serrabrancaite (MnPO4·H2O), (010) face, terminated by 2 O, with 2 H and P beneath; r2SCAN+U; lowest empty surface level below the bottom of the conduction band 0.79 eV; mean tensile surface stress (τ11 + τ22)/2 1.5 N/m
CaIn2 (P63/mmc); HSE06 + spin-orbit coupling; intrinsic electrical conductivity divided by the relaxation time at 300 K 94 ×10¹⁸ per Ω m s; intrinsic electrical conductivity divided by the relaxation time at 600 K 96 ×10¹⁸ per Ω m s; intrinsic electrical conductivity divided by the relaxation time at 900 K 100 ×10¹⁸ per Ω m s
PbGa2UI8 (P2/m); r2SCAN+U; formation energy relative to the convex hull 120 meV atom⁻¹; crystallographic density Dx 5.01 g cm⁻³
CrFe4Rh (F-43m), neutral Rh vacancy, 24-atom cell; r2SCAN meta-GGA (remark: doubtful); net spin magnetisation per cell 59.8 μ_B
NiGa2Cl8 (C2/c); r2SCAN+U+rVV10; largest sphere-integrated spin magnetisation 1.68 μ_B
ZnNiSi2O6 (C2/c); HSE06 hybrid DFT; largest absolute integrated magnetization in any Ni atomic sphere 1.73 μ_B
ZrNi4Sn (F-43m), (110) face, ZrNi2Sn-terminated, with 2 Ni beneath; r2SCAN meta-GGA; work function 4.1 eV
CaSn2O4 (Imma); HSE06 hybrid DFT; electronic dielectric constant 4.46; refraction index 2.11; optical birefringence 0.084; below-bandgap Fresnel reflectance 0.128; αe 13.8 Å³ per formula unit
WCo2Ni (I-4m2); DFT (PBEsol); total magnetic moment per atom 0.2 μB/atom
Ca2Ag6Sn (C2/m); r2SCAN meta-GGA; real relative permittivity (n² − k²) at 633 nm -13; imaginary part of the relative permittivity at 633 nm 16
Ca2VO3(AsO4) (Cm); r2SCAN meta-GGA; specific heat capacity at constant volume cV (T = 298 K) 0.639 J/g·K
RbMoO3(IO3) (Pna2_1), oxygen vacancy, site 4a at 0.06 0.52 0.97, in equilibrium with the phases into which the crystal would decompose; r2SCAN with HSE06 band edges (remark: further charges may be stable); energy of formation for net charge +2 with the electron chemical potential at the VBM -2.61 eV; energy of formation for net charge +1 with the electron chemical potential at the VBM 0.01 eV
La6InGa2 (Immm); r2SCAN meta-GGA; PDOS(EF) of lanthanum 5d orbitals per eV per atom of La 0.96; PDOS(EF) of lanthanum 4f orbitals per eV per atom of La 0.084; PDOS(EF) of indium 5s orbitals per eV per atom of In 0.023; PDOS(EF) of indium 5p orbitals per eV per atom of In 0.37; PDOS(EF) of gallium 4s orbitals per eV per atom of Ga 0.013; PDOS(EF) of gallium 4p orbitals per eV per atom of Ga 0.40
Ta3MoSi2 (Fmm2); r2SCAN meta-GGA; a-axis length 5.042 Å; b lattice parameter 8.603 Å; unit-cell edge length c 8.649 Å
USbBi (P4/nmm), +2.4% biaxial strain in the (001) plane; r2SCAN meta-GGA; total magnetic moment per atom 0.0 μB/atom
Sr2Ag3Sn (Pmc21); r2SCAN meta-GGA; shear modulus μ 18.7 GPa; modulus of elasticity in tension 49.3 GPa; Poisson ratio 0.32; crystallographic density Dx 6.43 g cm⁻³; incompressibility K 43.9 GPa; universal anisotropy index A^U 0.58
PuSe2Cl4 (P-1); r2SCAN+rVV10; enthalpy of formation -1.4 eV/atom
ScAlB3 (Cmcm); r2SCAN meta-GGA; average QTAIM atomic volume of Sc 9.1 Å³; average QTAIM atomic volume of Al 4.9 Å³; average QTAIM atomic volume of B 11.8 Å³
WRuSiGe3 (Cm); LAK; DOS near EF (about ±0.2 eV) 0.344 states/eV per atom
NiZn3 (P6_3/mmc); r2SCAN meta-GGA; magnitude of e²qQ/h at the Zn site 3.88 MHz; maximum zinc nuclear quadrupole resonance (NQR) frequency 1.13 MHz
La3Pt2Zn9 (Immm); r2SCAN meta-GGA; real relative permittivity (n² − k²) at 633 nm -6.9; imaginary part of the relative permittivity at 633 nm 18
NaSm3SiS7 (P63), (10-10) surface, ending in half a plane of Na over S; r2SCAN meta-GGA (remark: 4f levels left out); calculated surface band gap 2.36 eV
Ca5MgTe6 (C2/m), calcium vacancy, site 2a at 0 0 0, in the growth that favours it most; r2SCAN+rVV10 with HSE06 band edges; energy of formation for net charge +2 with the electron chemical potential at the VBM 1.55 eV; energy of formation for net charge -1 with the electron chemical potential at the VBM 2.30 eV; energy of formation for net charge -2 with the electron chemical potential at the VBM 2.72 eV
Au2Pd3Sn2 (C2/m); DFT (PBEsol); minimum optical phonon frequency ω_min at the Γ point (imaginary modes negative) 54.60 cm^-1
kyawthuite (BiSbO4); r2SCAN meta-GGA; bulk modulus B0 123 GPa
La6RhSb2 (P-62m); r2SCAN+rVV10; total magnetic moment per atom 0.2 μB/atom
TaRu3 (P-6m2), dilute Cu impurity; r2SCAN meta-GGA (remark: it replaces Ta; with a chemical potential of -1.07 eV for the replaced atom); dissolution energy from the elemental solute -1.34 eV
KErTe2 (R-3m), (10-11) face, terminated by half a layer of K, with Te beneath, from the bulk band edges; HSE06 hybrid DFT (remark: 4f levels left out); CBM depth below vacuum 2.6 eV
La3Mn2C6 (P6_3/m); r2SCAN meta-GGA; crystallographic density Dx 5.99 g cm⁻³
Sc3BiAsO (P2_1/m); r2SCAN meta-GGA; average QTAIM atomic volume of Sc 12.3 Å³; average QTAIM atomic volume of Bi 46.3 Å³; average QTAIM atomic volume of As 36.0 Å³; average QTAIM atomic volume of O 12.9 Å³
Ba4MgSi2N6 (Fddd); diffusion Monte Carlo on cohesion (with LDA's fixed nodes); DMC cohesive energy 4.75 eV/atom
Ho2O2(SO4) (C2/c), at 300 K; r2SCAN meta-GGA; κ_lat (a axis) 2.5 W m⁻¹ K⁻¹; b-axis lattice thermal conductivity 5.2 W m⁻¹ K⁻¹; c-axis phonon thermal conductivity kph 4.6 W m⁻¹ K⁻¹